| Crystal | Symmetry | Method | Result |
|---|---|---|---|
| YRu<sub>2</sub>CP | Cmcm | GGA-PBEsol | cell volume (Z = 4) 285.7 Å³; volume per atom 14.28 Å³ |
| Sr<sub>2</sub>Ni<sub>3</sub>RuGe<sub>4</sub> | C222 | r2SCAN meta-GGA | cell volume (20 atoms) 363.2 Å³ |